Computed values

Q: What does HSE06 give for the (110) surface of CoFe [Pm-3m] (4.0 Å film)?
A: The density of states within about 0.2 eV of the Fermi level is 0.191 states/eV per atom, the spin polarisation near the Fermi level is 9.50 % and the largest spin moment on one atom is 3.312 μB.

Task: estimate the r2SCAN result for the V_N× defect in YZr15O12N13 [#146] (at the N-rich extreme).
Answer: formation energy 2.3 eV

Q: What does r2SCAN give for the Ag-Zn-Al compound Ag12ZnAl3 [#123]?
A: The formation energy is 0.0 eV per atom.

Task: estimate the r2SCAN+rVV10 result for amorphous In0.91W0.09O1.635 (remark: a learned potential made the glass).
Answer: density 7.01 g/cm³

Q: What does r2SCAN give for LaPd4P2 [P42/mnm]?
A: The elastic constant (C11) is 183 GPa, the elastic constant (C12) is 108 GPa, the elastic constant (C13) is 134 GPa, the elastic constant (C33) is 177 GPa, the elastic constant (C44) is 59.7 GPa and the elastic constant (C66) is 29.2 GPa.

Q: What does PBEsol give for Nb5Ni2B5 (niobium nickel boride) [#63]?
A: The phonon-limited resistivity at 300 K along the best direction is 15.35 μΩ cm, the ratio of the highest to the lowest resistivity by direction is 2.28, the phonon-limited resistivity at 77 K by Ziman's formula is 1.56 μΩ cm, the rise of the phonon-limited resistivity with temperature at 300 K is 0.457 % per K, the Drude lifetime of the electrons at 300 K is 20.4 fs and the plasma energy in PBEsol is 3.19 eV.

Task: estimate the r2SCAN+rVV10 result for Cs2InAsTe [#12].
Answer: formation energy -0.8 eV per atom

Task: estimate the HSE06 with spin–orbit coupling result for free carriers (electrons) in Cu2HgGeSe3S [#8].
Answer: highest power factor over relaxation time (with a coefficient of at least 100 microvolt per K, 300 K) 1.2 ×10¹⁰ W/(m K² s) and highest power factor over relaxation time (with a coefficient of at least 100 microvolt per K, 600 K) 3.1 ×10¹⁰ W/(m K² s)

Task: estimate the r2SCAN result for the (10-11) surface of double perovskite La2MgGeO6 (a half layer of Mg termination above O, from the bulk band edges).
Answer: surface electron affinity -0.7 eV

Task: estimate the r2SCAN+U result for CaLaAgFeO6 [#1].
Answer: gap slope with pressure -38.8 meV/GPa, calculated gap slope with log volume 4.48 eV, calculated least direct gap slope with log volume 4.40 eV, log moment slope with log volume 0.04 and hydrostatic bulk modulus 115 GPa

Q: What does r2SCAN give for Ni9InAl2 [P4/mmm]?
A: The permittivity at 633 nm (ε1) is -13 and the permittivity at 633 nm (ε2) is 23.

Task: estimate the HSE06 result for Cs2As2H5 [Cc].
Answer: calculated band gap 0.0 eV

Q: What does DD-r2SCANH with spin-orbit coupling give for BaSnS2 (barium tin sulfide) [#14] (r2SCAN+rVV10 optimized structure)?
A: The calculated least direct gap is 2.91 eV.
Experimentally, it has a band gap of 2.4 eV (monoclinic).

Task: estimate the r2SCAN result for the Ni-Rh-Pd compound Ni2RhPd [#139].
Answer: interband ε2 (0.5 eV) 107, interband ε2 (0.75 eV) 57, interband ε2 (1 eV) 47, interband ε2 (1.25 eV) 42, interband ε2 (1.5 eV) 39 and interband ε2 (2 eV) 25

Q: What does r2SCAN give for the Ba-Mg-Au-Ga compound BaMgAuGa2 [#44]?
A: The electrons per atom (filled shells, Ba 5p) is 6.0, the band centre from the Fermi level (filled shells, Ba 5p) is -13.54 eV, the electrons per atom (filled shells, Au 5d) is 9.7, the band centre from the Fermi level (filled shells, Au 5d) is -4.85 eV, the electrons per atom (filled shells, Ga 4s) is 1.4 and the band centre from the Fermi level (filled shells, Ga 4s) is -6.09 eV.

Task: estimate the r2SCAN+rVV10 result for amorphous Sb10Se69Te21 (remark: a learned potential made the glass; its conductivities tend to be high).
Answer: Cahill-Pohl minimum thermal conductivity at 300 K 0.24 W/(m K), Cahill-Pohl minimum thermal conductivity at high temperature 0.24 W/(m K), longitudinal speed of sound 2.10 km/s and transverse speed of sound 1.12 km/s

Q: What does r2SCAN give for TiFe2BeSi2 (titanium iron beryllium silicide) [#12]?
A: The volume is 12 Å³ per atom.

Task: estimate the r2SCAN result for the Fe-Mn-Al compound Fe2MnAl [#107].
Answer: highest mode slope 4.5 cm-1/GPa, highest mode Gruneisen parameter 1.43, least Gruneisen parameter of modes from 50 cm-1 1.43 and bulk modulus 114 GPa

Task: estimate the r2SCAN+DMFT at 600 K with a fixed double counting result for ZrMn6Ge6 (zirconium manganese germanide) [#191].
Answer: magnetic ions' share of the states at the poorer edge of the gap by DMFT, taken as 0 if there is no gap or a wide band sets it 0.00 % and mean lasting moment of the Mn atoms by DMFT 1.72 μB

Q: What does a dielectric-dependent hybrid with spin–orbit coupling give for a KSb0.75Ta0.25O3/CaZrO3 heterostructure (substrate: KSb0.75Ta0.25O3(001)) (remark: this method failed a lab check: barrier for electrons)?
A: The electron barrier from the first layer into the second is 3.140 eV.

Q: What does r2SCAN give for La2Rh3IrP4 (lanthanum rhodium iridium phosphide) [#115]?
A: The field gradient Vzz (La) is -1.45 ×10²¹ V/m², the field gradient's asymmetry (La) is 0.87, the quadrupole coupling size (La) is 7.23 MHz and the highest NQR line (La) is 1.42 MHz.

Task: estimate the r2SCAN+rVV10 result for KSb5S8 [#7].
Answer: shear modulus 13 GPa and Young's modulus 33 GPa

Task: estimate the PBEsol result for MoInO4 (molybdenum indium oxide) [#65].
Answer: lowest optical phonon at the zone centre (negative if imaginary) -28.12 cm⁻¹

Task: estimate the HSE06 with spin–orbit coupling result for free carriers (electrons) in YNb3S6 (yttrium niobium sulfide) [#193].
Answer: highest power factor over relaxation time (300 K) 8.5 ×10¹⁰ W/(m K² s)

Task: estimate the r2SCAN result for NiAlAm3S7 (nickel aluminum americium sulfide) [#173].
Answer: mean electron effective mass 17.00 electron masses

Task: estimate the r2SCAN result for SrCa2Ga2Si2 (strontium calcium gallium silicide) [#71].
Answer: reflectance (450 nm) 42 %, reflectance (550 nm) 43 %, reflectance (633 nm) 41 % and reflectance (650 nm) 40 %

Task: estimate the r2SCAN result for CaBe2Ge2-type YIr2Si2.
Answer: states at the Fermi level 0.44 per eV per atom

Q: What does r2SCAN give for the La-Ni-Ru compound La3Ni2Ru4 [#2]?
A: The mean Bader charge (La) is 1.24 e, the mean Bader charge (Ni) is -0.47 e and the mean Bader charge (Ru) is -0.70 e.

Q: What does r2SCAN give for BiRhS (bismuth rhodium sulfide) [#198]?
A: The field gradient Vzz (Bi) is 99.4 ×10²¹ V/m², the field gradient's asymmetry (Bi) is 0.00, the quadrupole coupling size (Bi) is 1015 MHz, the highest NQR line (Bi) is 169 MHz, the field gradient Vzz (Rh) is -1.48 ×10²¹ V/m² and the field gradient's asymmetry (Rh) is 0.00.

Q: What does r2SCAN give for the Eu-Sn compound EuSn [#63]?
A: The sizes of spin moments (with spin-orbit coupling, Eu) is 6.86 μB and the net spin moment (with spin-orbit coupling) is 7.13 μB per formula unit.

Task: estimate the r2SCAN result for CaRhSbO6 [#163].
Answer: elastic constant (C11) 233 GPa, elastic constant (C12) 132 GPa, elastic constant (C13) 67.6 GPa, elastic constant (C33) 109 GPa, elastic constant (C44) 44.1 GPa and elastic constant (C15) 20.7 GPa

Q: What does r2SCAN give for the V-Ni-Al compound VNiAl2 [#123]?
A: The quadrupole coupling size (Ni) is 12.5 MHz, the highest NQR line (Ni) is 6.24 MHz, the field gradient Vzz (Al) is 1.18 ×10²¹ V/m², the field gradient's asymmetry (Al) is 0.90, the quadrupole coupling size (Al) is 4.18 MHz and the highest NQR line (Al) is 1.13 MHz.